First-principles data

Bi3AlSb2O11 in Pc by r²SCAN + spin-orbit coupling → valence spin splitting 0.00 meV, conduction spin splitting 52 meV, conduction spin splitting coefficient α 0.33 eV Å
LaWBO6 in P2_1 by r²SCAN + spin-orbit coupling → valence spin splitting 0.00 meV, valence spin splitting coefficient α 0.09 eV Å, conduction spin splitting 19 meV
C9H16N3O5P in P-1 by r²SCAN + spin-orbit coupling → valence spin splitting 0.00 meV, valence spin splitting coefficient α 0.00 eV Å, conduction spin splitting 0.00 meV, conduction spin splitting coefficient α 0.00 eV Å
ordered Rb0.5Li0.5YSe2 in Cmcm by r²SCAN + spin-orbit coupling → valence spin splitting 0.00 meV, valence spin splitting coefficient α 0.00 eV Å, conduction spin splitting 0.00 meV, conduction spin splitting coefficient α 0.00 eV Å
ordered Cs0.8Rb0.2Br in I4/mmm by r²SCAN + spin-orbit coupling → valence spin splitting 0.00 meV, valence spin splitting coefficient α 0.00 eV Å, conduction spin splitting 0.00 meV, conduction spin splitting coefficient α 0.00 eV Å
Cs2RbAlAs2 in Ibam by r²SCAN + spin-orbit coupling → valence spin splitting 0.00 meV, valence spin splitting coefficient α 0.00 eV Å, conduction spin splitting 0.00 meV, conduction spin splitting coefficient α 0.00 eV Å
Sr2B2O5 (strontium pyroborate) in Immm by r²SCAN + spin-orbit coupling → valence spin splitting 0.00 meV, valence spin splitting coefficient α 0.00 eV Å, conduction spin splitting 0.00 meV, conduction spin splitting coefficient α 0.00 eV Å
CsLu(BH4)4 in I4_1/a by r²SCAN + spin-orbit coupling → valence spin splitting 0.00 meV, valence spin splitting coefficient α 0.00 eV Å, conduction spin splitting 0.00 meV, conduction spin splitting coefficient α 0.00 eV Å
SrAgSb in P63/mmc by r²SCAN + spin-orbit coupling → valence spin splitting 0.00 meV, valence spin splitting coefficient α 0.00 eV Å, conduction spin splitting 0.00 meV, conduction spin splitting coefficient α 0.00 eV Å
CsNaHfSe3 in Cmcm by r²SCAN + spin-orbit coupling → valence spin splitting 0.00 meV, valence spin splitting coefficient α 0.00 eV Å, conduction spin splitting 0.00 meV, conduction spin splitting coefficient α 0.00 eV Å
LiTl2CuS2 in Ibam by r²SCAN + spin-orbit coupling → valence spin splitting 0.00 meV, valence spin splitting coefficient α 0.00 eV Å, conduction spin splitting 0.00 meV, conduction spin splitting coefficient α 0.00 eV Å
Ba2Mg12Ge7 in P-3 by r²SCAN + spin-orbit coupling → valence spin splitting 0.00 meV, valence spin splitting coefficient α 0.00 eV Å, conduction spin splitting 0.00 meV, conduction spin splitting coefficient α 0.00 eV Å